First-principles data

DFT-r2SCAN gives BaSr$_{3}$In$_{4}$ (space group P4/mmm) an electrons per atom (filled shells, Ba 5p) of 5.9, a band centre from the Fermi level (filled shells, Ba 5p) of -13.92 eV, an electrons per atom (filled shells, In 5s) of 1.6, a band centre from the Fermi level (filled shells, In 5s) of -5.11 eV, an electrons per atom (filled shells, In 5p) of 2.6 and a band centre from the Fermi level (filled shells, In 5p) of -1.16 eV.